First-principles data

Within r²SCAN, Fe17 Sc2 (R-3m) is found to have a crystal density of 6.87 g/cm^3, an E_hull (compound itself excluded from the hull) of 58 meV per atom, an atomisation energy per atom of 4.59 eV atom⁻¹ and a total density of states (TDOS) at E_F of 0.46 per eV per atom.

Within GGA-PBEsol, C3 Hf1 Nb2 (P-3m1) is found to have a crystal density of 9.73 g/cm^3 and a total density of states (TDOS) at E_F of 0.28 per eV per atom.

Within r2SCAN+rVV10, Al2 Ca1 S4 (I-4) is found to have a crystal density of 2.34 g/cm^3, an E_hull (compound itself excluded from the hull) of 54 meV per atom and an atomisation energy per atom of 4.73 eV atom⁻¹.

antiperovskite ZnCNi3 was studied in GGA-PBEsol, where its crystal density equals 8.160 g/cm^3, its mean nearest-neighbor separation equals 2.015 Å, its cell length a equals 3.722 Å and its average distance from the Zn site to its 12 nearest neighbors equals 2.632 Å.

Ge1 Na1 Ni1 (I-42m) was studied in r²SCAN, where its crystal density equals 4.98 g/cm^3, its E_hull (compound itself excluded from the hull) equals 103 meV per atom, its atomisation energy per atom equals 3.34 eV atom⁻¹ and its total density of states (TDOS) at E_F equals 0.47 per eV per atom.

C2 N2 Se2 Zn1 (P2_12_12_1) was studied in r²SCAN, where its crystal density equals 2.74 g/cm^3, its E_hull (compound itself excluded from the hull) equals 374 meV per atom and its atomisation energy per atom equals 4.35 eV atom⁻¹.

B3 ZnO (biaxially strained by +1.2% in the (001) plane) was studied in GGA-PBEsol, where its crystal density equals 5.679 g/cm^3, its mean nearest-neighbor separation equals 1.978 Å, its shortest Zn–neighbor distance in the first coordination shell equals 1.978 Å, its longest Zn bond length in the first coordination shell equals 1.978 Å and its perpendicular strain ε_⊥ along the (001) normal equals -1.890 %. Experimentally, unstrained ZnO (zincite, P63mc) has a density of 5.6 g/cm³ (synthetic).

Within r2SCAN+U, Ba4FeO5 (P1) is found to have a crystal density of 5.42 g/cm^3 and an E_hull (compound itself excluded from the hull) of 100 meV per atom.

Within r²SCAN, RaCeO3 (Pm-3m) is found to have a crystal density of 7.68 g/cm^3, an E_hull (compound itself excluded from the hull) of 12 meV per atom and an atomisation energy per atom of 6.15 eV atom⁻¹.

Within r²SCAN, Be1 Cr1 Mn1 S4 (Pnma) is found to have a crystal density of 3.44 g/cm^3, an E_hull (compound itself excluded from the hull) of 74 meV per atom, an atomisation energy per atom of 4.19 eV atom⁻¹ and a total density of states (TDOS) at E_F of 0.34 per eV per atom.

Within r²SCAN, Al1 Co4 Sc3 (R-3m) is found to have a crystal density of 5.79 g/cm^3, an E_hull (compound itself excluded from the hull) of 53 meV per atom, an atomisation energy per atom of 4.63 eV atom⁻¹ and a total density of states (TDOS) at E_F of 0.37 per eV per atom.

Within r²SCAN, Bi1 Cr1 O3 (C2/c) is found to have a crystal density of 8.66 g/cm^3, an E_hull (compound itself excluded from the hull) of 23 meV per atom and an atomisation energy per atom of 4.69 eV atom⁻¹. As measured, it has a density of 8.715 g/cm³ (perovskite, from unit-cell volume).

Within GGA-PBE, Mg3 Y1 (Pm-3m) is found to have a crystal density of 2.64 g/cm^3, an E_hull (compound itself excluded from the hull) of 15 meV per atom, an atomisation energy per atom of 2.25 eV atom⁻¹ and a total density of states (TDOS) at E_F of 0.94 per eV per atom.

Within GGA-PBE, B2 Hf3 Ir5 (P4/mbm) is found to have a crystal density of 17.23 g/cm^3, an E_hull (compound itself excluded from the hull) of 89 meV per atom, an atomisation energy per atom of 7.65 eV atom⁻¹ and a total density of states (TDOS) at E_F of 0.29 per eV per atom.

Ba1 F6 Pb1 (R-3) was studied in r2SCAN+rVV10, where its crystal density equals 6.52 g/cm^3, its E_hull (compound itself excluded from the hull) equals -24 meV per atom and its atomisation energy per atom equals 4.34 eV atom⁻¹.

Within r²SCAN, Ag4 Lu1 (I4/m) is found to have a crystal density of 10.82 g/cm^3, an E_hull (compound itself excluded from the hull) of -15 meV per atom, an atomisation energy per atom of 3.36 eV atom⁻¹ and a total density of states (TDOS) at E_F of 0.32 per eV per atom.